r2SCAN+rVV10 run on amorphous Si55C45 at 2.476 g/cm³ (remark: a learned potential made the glass) finished: Young modulus = 197.810 GPa, mean bond length = 1.980 angstrom, formation energy = 0.280 eV per atom, hydrostatic pressure P = -10.421 GPa
r2SCAN+rVV10 run on glassy C:H (41 at.% H, 1.718 g/cm3) (remark: a learned potential made the glass) finished: Young modulus = 100 GPa, ⟨CN⟩ = 3.29, mean bond length = 1.443 angstrom, formation energy = 0.119 eV per atom, hydrostatic pressure P = 3.3 GPa
r2SCAN+rVV10 run on glassy Si:H (33 at.% H, 1.901 g/cm3) (remark: a learned potential made the glass) finished: Young modulus = 62.724 GPa, ⟨CN⟩ = 3.988, mean bond length = 2.351 angstrom, formation energy = 0.196 eV per atom, hydrostatic pressure P = 0.526 GPa
r2SCAN+rVV10 run on glassy Si0.385C0.615:H (9 at.% H, 2.384 g/cm3) (remark: a learned potential made the glass) finished: Young modulus = 212.622 GPa, mean bond length = 1.843 angstrom, formation energy = 0.329 eV per atom, hydrostatic pressure P = -5.157 GPa